Simulation summary

crystal; space group; system; theory; remark; result
AlScTeO6; P-31c, no. 163; aluminum on the scandium site, at the defect's most favorable μ limit; r2SCAN with HSE06 band edges; further charges may be stable; defect formation energy with EF halfway between the VBM and CBM 1.43 eV
Y2CBr2; R-3m; -; r2SCAN+D3(BJ); -; electron band mass 0.55 mₑ
UIn2NaI6; R3, no. 146; -; HSE06; -; largest sphere-integrated U moment magnitude 2.85 Bohr magnetons
In4SSe; C2/m; -1% biaxial strain in the (001) plane; r2SCAN; -; lowest zone-center optical phonon frequency (negative if imaginary) 38.05 cm⁻¹
AlInAg2O4; P-3m1, no. 164; -; r2SCAN; -; compression modulus 145 GPa
Rb3Pu(PO4)2; C2/m; -; r2SCAN+U; -; local magnetic moment on Pu 4.44 Bohr magnetons
Y3CuSn2; Pnma; -; r2SCAN; -; density of states at the Fermi level with spin-orbit coupling 0.57 per eV per atom
Bi on a BeTe(110) substrate; -; -; r2SCAN with HSE06 band edges; "this method failed a lab check: a barrier's change between two contacts on one III–V crystal; this method failed a lab check: a barrier's change between two nitrides or other such compounds on Si or Ge"; "Schottky barrier height for electrons 1.35 eV; Schottky barrier height for holes 1.06 eV"
Fe3Si; Fm-3m; -; r2SCAN; not an altermagnet; "current spin polarization along the optimal direction 0.00 %; maximum altermagnetic spin splitting 0.00 eV; avg. altermagnetic splitting ΔE_avg 0.000 eV"
InTeI; P21/c, no. 14; -; HSE06; -; "ε∞ 6.01; n 2.45; birefringence magnitude 0.389; below-gap reflectance 0.177; αel 17.5 Å³ per formula unit"
Na2YWO4(PO4); Ibca; -; r2SCAN; -; "energy above the convex hull 24 meV/atom; atomization energy per atom 5.86 eV per atom; mass per unit volume 4.23 g/cm³; formation energy with SOC -2.755 eV per atom"
TaCuS3; P21/m, no. 11; -; r2SCAN+rVV10; -; "linear pressure coefficient of Eg -39.5 meV/GPa; theoretical V(dE_g/dV) 1.27 eV; theoretical volume deformation potential of the minimum direct band gap 0.69 eV; B 32.2 GPa"
Hf2InN; R3m; -; PBEsol; -; formation enthalpy -1.16 eV per atom
AlNi4; I4/m, no. 87; compare: mixture; LDA; -; "LDA equilibrium volume 10.46 Å³/atom; formation energy in the local density approximation -0.351 eV per atom; largest magnetic moment on any atom from DFT-LDA 0.00 Bohr magnetons"
InCrHf2; P4/mmm, no. 123; +2.4% [100] uniaxial strain; PET-OMat-S (machine-learned potential); -; lowest zone-center optical phonon frequency (negative if imaginary) 77.29 cm⁻¹
Ag4TeSe5; I4/m, no. 87; -; r2SCAN; -; "bare conduction-electron plasma energy Ep 4.02 eV; lowest bare plasma energy over all polarisations 3.47 eV; lowest plasmon energy ħω_pl 16.38 eV; solar absorptance of an opaque sample 40 %; visible transmittance T_vis at a film thickness of 10 nm 24 %; spectral width of the hyperbolic regime 0.27 eV"
RuTe2; Pa-3, no. 205; at T = 300 K; r2SCAN; -; "cubic anharmonicity of the forces at classical thermal amplitudes as a percentage of the harmonic term 12; percentage contribution of four-phonon processes to the scattering of heat-carrying phonons 5; percent of lattice heat conduction due to interband phonon tunneling 2"
In2CaP2; P63/mmc, no. 194; -; r2SCAN + spin-orbit coupling; The undoped crystal's own electrons and holes change the coefficient by 10 μV/K or more up to 10¹⁸ per cm³ at 900 K, and the second set's often at heavier doping and lower temperature too. Those values hang on the gap, and on giving electrons and holes the same relaxation time. r2SCAN usually makes a gap too narrow; "undoped Seebeck coefficient at 600 K in the density-of-states scattering model 396 μV/K; undoped Seebeck coefficient at 900 K in the density-of-states scattering model 324 μV/K"
Bi2O3; Fd-3m; -; r2SCAN; -; "ε∞ 4.90; wavenumber of the softest optical phonon 36 cm⁻¹; frequency of the highest optical mode at the Γ point (LO–TO splitting included) 706 cm⁻¹; frequency of the softest polar mode 188 cm⁻¹; width of the negative-permittivity region between 30 and 330 cm⁻¹ 102 cm⁻¹"
Ru3Sc3SiSb2; P-62m, no. 189; -; r2SCAN; -; density of states at the Fermi level with spin-orbit coupling 0.29 per eV per atom
Bi3AsTe6; R3m; electrons; r2SCAN + spin-orbit coupling; The undoped crystal's own electrons and holes change the coefficient by 10 μV/K or more up to 10¹⁹ per cm³ at 300 K, up to 10¹⁹ at 600 K and up to 10²⁰ at 900 K, and the second set's often at heavier doping and lower temperature too. Those values, of which some even have their sign reversed, hang on the gap, and on giving electrons and holes the same relaxation time. r2SCAN usually makes a gap too narrow. HSE06 gives these bands a gap of 0.07 eV; (S²σ/τ)_max at T = 300 K subject to abs(S) ≥ 100 μV/K 4.2 ×10¹⁰ W/(m K² s)
Fe2ZnAl; I4/mmm; -; PBEsol; -; "electronic DOS in a window of about ±0.4 eV centered on the Fermi energy 0.754 states/eV per atom; spin polarization near the Fermi level -57.92 %; maximum atom-resolved spin moment 2.099 Bohr magnetons"
Ga4AsP3; P-43m, no. 215; -; r2SCAN; -; specific heat cv at 298 K 0.395 J g⁻¹ K⁻¹
In7AuBa2; P-4m2, no. 115; -; r2SCAN; -; "interband contribution to ε2 at 0.5 eV 58; interband contribution to ε2 at 0.75 eV 26; interband contribution to ε2 at 1 eV 20; interband contribution to ε2 at 1.25 eV 22; interband contribution to ε2 at 1.5 eV 28; interband contribution to ε2 at 2 eV 21"